Simulation summary

r2SCAN+rVV10 run on Zn2CdSe3 [Cc, No. 9] finished: gravimetric heat capacity at constant volume (298 K) = 0.297 J/g·K
r2SCAN+rVV10 run on hexagonal barium bromide [P-62m, No. 189] finished: gravimetric heat capacity at constant volume (298 K) = 0.248 J/g·K
r2SCAN meta-GGA run on Li8GeO6 [P6_3cm, No. 185] finished: gravimetric heat capacity at constant volume (298 K) = 1.17 J/g·K
r2SCAN meta-GGA run on LiSrPO4 [P61] finished: gravimetric heat capacity at constant volume (298 K) = 0.625 J/g·K
r2SCAN+U run on TlFe3(SO4)2(OH)6 [R-3m] finished: gravimetric heat capacity at constant volume (298 K) = 0.592 J/g·K
r2SCAN+rVV10 run on InSeO3Cl [Pbca, No. 61] finished: gravimetric heat capacity at constant volume (298 K) = 0.432 J/g·K
r2SCAN+rVV10 run on NiS6F2 [C2/m, No. 12] finished: gravimetric heat capacity at constant volume (298 K) = 0.662 J/g·K
r2SCAN meta-GGA run on BeAg2GeS4 [I-4, No. 82] finished: gravimetric heat capacity at constant volume (298 K) = 0.410 J/g·K
r2SCAN+rVV10 run on Mn3Rb2S4 [Ibam, No. 72] finished: gravimetric heat capacity at constant volume (298 K) = 0.449 J/g·K
r2SCAN+rVV10 run on ordered BaTe0.2Se0.8 [Immm, No. 71] finished: gravimetric heat capacity at constant volume (298 K) = 0.217 J/g·K
r2SCAN+rVV10 run on ordered InAs0.5P0.5 [P-4m2, No. 115] finished: gravimetric heat capacity at constant volume (298 K) = 0.276 J/g·K
r2SCAN meta-GGA run on sodium aluminum molybdate [C2/c, No. 15] finished: gravimetric heat capacity at constant volume (298 K) = 0.588 J/g·K